Simulation summary

Zn2GaCr3Se8 [R-3m] | r2SCAN meta-GGA | vibrational free energy at 50 K: 31 meV per atom | vibrational free energy at 100 K: 28 meV per atom | vibrational free energy at 200 K: 10 meV per atom | vibrational free energy at 298 K: -19 meV per atom | vibrational free energy at 600 K: -151 meV per atom | vibrational free energy at 1000 K: -386 meV per atom
NaTiCl₂F₂ [C2/c, No. 15] | r²SCAN+U shifted to the HSE06 gap | photon energy at which the direct absorption coefficient reaches 1 μm⁻¹: 4.16 eV | calculated E_onset − Eg: 0.71 eV | photon energy at which the direct absorption coefficient reaches 10 μm⁻¹: 4.89 eV | α_dir(589 nm): 0.00 per μm | maximum theoretical PV efficiency for a 0.5-micrometer-thick absorber (direct absorption only): 0.3 %
Ge–As–Se–S glass (15 at.% Ge, 11 at.% As, 55 at.% Se and 19 at.% S) | r²SCAN+rVV10 (remark: a learned potential made the glass; this method failed its lab check; its conductivities tend to be low) | κ at 300 K in the Allen-Feldman model: 0.131 W m⁻¹ K⁻¹ | Dth at 300 K: 0.101 mm²/s
Ca₂ZrTaO₆ [Fm-3m, No. 225] | DFT (PBEsol) | N(E) within ~0.2 eV of EF: 0.198 states/eV per atom
HgPb₂ [P-3m1, No. 164] | r2SCAN meta-GGA | ΔHf: 0.02 eV per atom [measured: HgPb2 (phase not stated): formation enthalpy 0.05 kcal/mol]
SrF₂(110)/SrSnO₃(001) | r²SCAN+rVV10 | interfacial work of separation: 0.949 J/m² | d_min (film–substrate): 2.42 Å | dipole potential step across the interface: -0.803 eV
AlCrUO₆ [P-31c, No. 163] | r²SCAN+U | electron effective mass me* along the c direction: 43 m₀
ZrPdPt₂ [P4/mmm, No. 123] | r2SCAN meta-GGA | atomic volume: 16.2 Å3/atom
Tl₂Cu₂SnTe₄(100) surface [Fmm2, No. 42] | r2SCAN meta-GGA | specific surface energy: 0.19 J/m²
MgZn₂N₂ [P-3m1, No. 164], lithium on the magnesium site | DD-RSH-CAM | acceptor ionization energy (0/−1): 0.01 eV | (0/−1) CTL below the CBM: 1.61 eV
Pb₃O₄ [Pbam, No. 55] | r2SCAN meta-GGA | rms atomic displacement of lead per Cartesian direction at 298 K: 0.108 Å | rms atomic displacement of oxygen per Cartesian direction at 298 K: 0.102 Å
Fe₂Cr₃O₁₂ [P2₁/c, No. 14] | r²SCAN+U | energy separation to the next valence band of the same spin: 0.00 eV
Fe₃O₄(111)/Cu₂MgSiS₄(110) | r²SCAN+rVV10 | d_min (film–substrate): 2.08 Å | dipole potential step across the interface: 0.16 eV
La₃S₄Br [Pnma, No. 62] | r²SCAN+rVV10 | total magnetic moment per atom: 0.00 μB/atom
BaY₂CuO₅ [Pnma, No. 62] | r²SCAN+U | T_MFA: 23 K | asymptotic Curie temperature: -25 K | energy width of the spin-wave spectrum: 13 meV | maximum spin-wave velocity: 10 km s⁻¹ | slowest magnon speed: 0.99 km s⁻¹ [measured: Curie-Weiss temperature -35 K (green phase, static magnetic susceptibility)]
Cs2ZrO3 [Cmcm], at 300 K | r2SCAN meta-GGA | cutoff frequency for 50% of the phonon heat transport: 212 cm⁻¹ | cutoff frequency for 90% of the phonon heat transport: 445 cm⁻¹